DFT results

According to PET-MAD-S 1.6 (machine-learned potential), GaP (P-6m2) has a cell volume V of 34.86 Å³ and a number of atoms in the cell of 2.
At the HSE06 level, tetragonal Cu2HgI4 shows a cell volume V of 481.5 Å³ and a number of atoms in the cell of 14.
According to SG4, Ti2TaW5 (C2/m) has a cell volume V of 254.0 Å³ and a number of atoms in the cell of 16.
According to r2SCAN+rVV10, HgMn3STe3 (Amm2) (remark: not the ground state) has a cell volume V of 478.0 Å³ and a number of formula units Z of 2.
At the r²SCAN level, HgZn2Te3 (P6_3mc) shows a cell volume V (Z = 2) of 369.6 Å³ and a volume per atom of 30.80 Å³.
According to GFN1-xTB (tight binding), wurtzite AlAs (P6_3mc) has a cell volume V (4 atoms) of 86.76 Å³.
According to PET-OMat-S (machine-learned potential), ZrTaC2 (P4/mmm) has a cell volume V (Z = 1) of 48.10 Å³ and a volume per atom of 12.03 Å³.
According to PET-OMAD-S (machine-learned potential), Cd2HgTe3 (Cc) has a cell volume V (24 atoms) of 825.1 Å³ and a volume per atom of 34.38 Å³.
At the r2SCAN+rVV10 level, ZnWS4 (C2/c) shows a cell volume V of 520.0 Å³ and a number of atoms in the cell of 24.
According to r²SCAN, LuTi2Ga4 (I4/mmm) has a cell volume V (Z = 2) of 242.2 Å³.
According to r²SCAN, HfCu4Si2 (P4_2/mnm) has a cell volume V of 185.6 Å³, a number of atoms in the cell of 14 and a volume per atom of 13.26 Å³.
At the WC level, orthorhombic NiGe (Pnma) shows a cell volume V of 106.7 Å³, a number of formula units Z of 4 and a volume per atom of 13.34 Å³.
At the MACE-MPA-0 (machine-learned potential) level, HfMoC (P3m1) shows a cell volume V of 41.00 Å³, a number of formula units Z of 1 and a volume per atom of 13.67 Å³.
At the r²SCAN level, GeSc2S2Te2 (Imm2) shows a cell volume V (14 atoms) of 352.5 Å³ and a volume per atom of 25.18 Å³.
At the PBEsol level, Cs2Li4ReO6 (P-3m1) shows a cell volume V (Z = 1) of 168.5 Å³.
According to PET-OMat-S (machine-learned potential), MnPtPdNi (Pmmm) has a cell volume V of 55.51 Å³, a number of atoms in the cell of 4 and a volume per atom of 13.88 Å³.
At the HSE06 level, monazite-type LaAsO4 (P21/c) shows a cell volume V (Z = 4) of 333.8 Å³ and a volume per atom of 13.91 Å³.
At the rigid-ion Morse (force field) level, ZrSn3O8 (Fmm2) shows a cell volume V of 1500 Å³ and a number of formula units Z of 4.
At the r²SCAN level, B2 IrAl (Pm-3m) shows a cell volume V of 26.80 Å³, a number of atoms in the cell of 2 and a volume per atom of 13.40 Å³.
At the r²SCAN level, KLiTiS3 (C2/c) shows a cell volume V (Z = 4) of 531.4 Å³ and a volume per atom of 22.14 Å³.
According to PBEsol, Al3InNP3 (Cm) has a cell volume V of 300.0 Å³ and a number of atoms in the cell of 16.
According to PET-MAD-S 1.6 (machine-learned potential), AgPSe (Pnma) has a cell volume V (12 atoms) of 275.3 Å³.
At the revPBE+D3(BJ) level, GaAlS3 (R-3) shows a cell volume V (hexagonal axes) of 516.8 Å³ and a number of atoms in the cell of 30.
According to r²SCAN, HfCo2Cu (P4/mmm) has a cell volume V of 51.30 Å³, a number of formula units Z of 1 and a volume per atom of 12.82 Å³.